Simulation summary

- CeAcSbO$_{2}$ [I4mm]: r2SCAN meta-GGA bulk elastic modulus 57 GPa
- Ti$_{2}$PtAl$_{5}$ [Cmmm]: GGA-PBEsol bulk elastic modulus 135 GPa
- ZrS$_{2}$I$_{2}$ [P-1]: r²SCAN+rVV10 bulk elastic modulus 18 GPa
- Pb$_{3}$GeSn$_{2}$ [P3m1]: HSE06 hybrid DFT bulk elastic modulus 36 GPa
- Ba3WO6 [R-3]: r2SCAN meta-GGA bulk elastic modulus 88 GPa
- Ni$_{4}$Cu$_{4}$Zn [I4/mmm]: r2SCAN meta-GGA bulk elastic modulus 183 GPa
- Ni21Zn2B20 [I4/mmm]: r2SCAN meta-GGA bulk elastic modulus 255 GPa
- AgZn$_{2}$AlTe$_{4}$ [I-42m]: r²SCAN+rVV10 bulk elastic modulus 51 GPa
- Au7Ge [Fm-3m]: r2SCAN meta-GGA bulk elastic modulus 140 GPa
- Pt6ZnGa [P4/mmm]: r2SCAN meta-GGA bulk elastic modulus 238 GPa
- ScPtAu [I4mm]: PET-OMat-S (machine-learned potential) bulk elastic modulus 126 GPa
- LaGa$_{4}$ [I4/mmm]: MACE-MPA-0 (machine-learned potential) bulk elastic modulus 60 GPa
- HgGa$_{4}$Sb$_{4}$S [R3m]: r2SCAN meta-GGA bulk elastic modulus 53 GPa
- Ra2Ni2Cu [P-3m1]: r2SCAN meta-GGA bulk elastic modulus 28 GPa
- CaNi$_{2}$F$_{6}$ [P-31m]: r2SCAN meta-GGA bulk elastic modulus 88 GPa
- NbNi$_{2}$Zn [P4/mmm]: r2SCAN meta-GGA bulk elastic modulus 187 GPa
- SrLaNiO4 [Cmcm]: r²SCAN+U bulk elastic modulus 147 GPa
- Hf2WGa3 [R-3m]: PET-OMAD-S (machine-learned potential) bulk elastic modulus 145 GPa
- Ag$_{2}$Au$_{3}$Ga [C2/c]: r2SCAN meta-GGA bulk elastic modulus 120 GPa
- CrMnGaC [P-3m1]: r2SCAN meta-GGA bulk elastic modulus 154 GPa
- ZnCo(PO$_{4}$)(OH) [P-1]: r²SCAN+U bulk elastic modulus 59 GPa
- MgRhZn [Amm2]: r2SCAN meta-GGA bulk elastic modulus 122 GPa
- CuZn$_{2}$GaTe$_{4}$ [I-4]: r2SCAN meta-GGA bulk elastic modulus 52 GPa
- C$_{6}$H$_{12}$Ga$_{4}$O$_{18}$P$_{6}$ [P-1]: r²SCAN+rVV10 bulk elastic modulus 41 GPa
- Ag$_{2}$MgF$_{4}$ [Cmmm]: r2SCAN meta-GGA bulk elastic modulus 58 GPa
- Zr2PdAl3 [R-3m]: r2SCAN meta-GGA bulk elastic modulus 133 GPa
- LaPt$_{2}$Sn$_{2}$ [P2$_{1}$/m]: r2SCAN meta-GGA bulk elastic modulus 116 GPa
- Sb2PS2 [C2/m]: rVV10 bulk elastic modulus 35 GPa
- Cr$_{4}$OF$_{11}$ [P2]: r²SCAN+U bulk elastic modulus 51 GPa
- Hf$_{3}$ZrAs$_{2}$P$_{2}$ [P3m1]: r2SCAN meta-GGA bulk elastic modulus 142 GPa
- monoclinic celsian barium aluminosilicate: GGA-PBEsol bulk elastic modulus 85 GPa
- ScSbSe [P4/nmm]: r2SCAN meta-GGA bulk elastic modulus 60 GPa